Q: What does r²SCAN+rVV10 give for CaIn2Se4 [Cmcm]?
A: The cell volume V is 689.9 Å³ and the number of atoms in the cell is 28.

Task: estimate the r2SCAN result for Sc3BiAs [P4/nmm].
Answer: cell volume V (10 atoms) 230.4 Å³

Task: estimate the HSE06+D3 result for monoclinic CdCu2GeTe2Se2 [C2, #5].
Answer: cell volume V 395.7 Å³ and number of formula units Z 2

Q: What does HSE06 give for monoclinic SnMgCu2SSe3 [Cm, #8]?
A: The cell volume V is 374.3 Å³, the number of atoms in the cell is 16 and the volume per atom is 23.39 Å³.

Task: estimate the HSE06 result for tetragonal AlZn3 [I4/mmm, #139].
Answer: cell volume V (Z = 2) 125.2 Å³

Task: estimate the SOGGA result for RbVOBr4 [C2].
Answer: cell volume V (14 atoms) 388.9 Å³

Task: estimate the PBEsol result for L12 Ag3Au [Pm-3m, #221].
Answer: cell volume V 66.62 Å³ and number of formula units Z 1

Task: estimate the LDA result for monoclinic GeS [P21/m, #11].
Answer: cell volume V (4 atoms) 89.87 Å³

Q: What does r²SCANh give for tetragonal GaZnBS4 [I-4, #82]?
A: The cell volume V is 261.5 Å³ and the number of formula units Z is 2.

Task: estimate the MS0 result for monoclinic Al4PdIr [C2/m, #12].
Answer: cell volume V (Z = 2) 171.9 Å³ and volume per atom 14.33 Å³

Task: estimate the r2SCAN result for trigonal Fe3MnSiTe2Cl2 [P3m1, #156].
Answer: cell volume V (9 atoms) 198.1 Å³ and volume per atom 22.01 Å³

Q: What does BLYP give for pyrite FeS2 [Pa-3, #205]?
A: The cell volume V (Z = 4) is 170.1 Å³.